According to r2SCAN, RbCs2P (#225) has a cell volume of 637.8 Å³ and a number of atoms in the cell of 16.
At the r2SCAN+D3(BJ) level, NbAsSe5 (#11) shows a unit cell volume (14 atoms) of 318.8 Å³.
At the PBE+D3(BJ) level, zinc silicon nitride (ZnSiN2) (#187) shows a unit cell volume of 46.07 Å³ and a number of formula units Z of 1.
At the PBEsol level, Sn2WReS8 (#25) (remark: doubtful: the cells may differ in a second way, such as a distortion that only some of them made, so their differences needn't come from the stated change) shows a unit-cell volume (12 atoms) of 239.2 Å³.
According to r2SCAN+U, SrLaCuMnO6 (#146) has a unit cell volume (hexagonal axes) of 341.1 Å³ and a number of atoms in the cell of 30.
At the PBE+D3(BJ) level, GaB3N2Sb2 (#8) shows a volume of the unit cell (16 atoms) of 237.8 Å³.
According to PET-OMAD-S (machine-learned potential), ScTiP (#129) has a cell volume V of 96.71 Å³, a number of formula units Z of 2 and a volume per atom of 16.12 Å³.
At the PBEsol level, CsRbHOCl (#1) shows a volume of the unit cell (Z = 1) of 131.5 Å³ and a volume per atom of 26.29 Å³.